Simulation summary

CdMg₂N₂ (I4/mmm) / PBEsol / unit-cell volume (Z = 2): 128.0 Å³ / volume per atom: 12.80 Å³
LaCu2Si2 (I4/mmm) / PBEsol / unit-cell volume: 166.0 Å³ / number of atoms in the cell: 10
PdY (P2₁/m) / r2SCAN / unit-cell volume: 89.47 Å³ / number of formula units Z: 2
Ag₂Sr (Imma) / PBE / unit-cell volume: 316.1 Å³ / number of formula units Z: 4 / volume per atom: 26.34 Å³
Hg3SeTe2 (I-4m2) / Stillinger-Weber (force field) / unit-cell volume (12 atoms): 381.3 Å³ / volume per atom: 31.78 Å³
Cu16Cd7ZnSi8S32 (Cm) / HSE06 / unit-cell volume: 2476 Å³ / number of formula units Z: 2
Hg3Zn4S5Se2 (R3m) / r2SCAN / unit-cell volume (hexagonal axes): 968.5 Å³ / number of atoms in the cell: 42 / volume per atom: 23.06 Å³
Au₅Ti (Cmmm) / r2SCAN / unit-cell volume (12 atoms): 207.7 Å³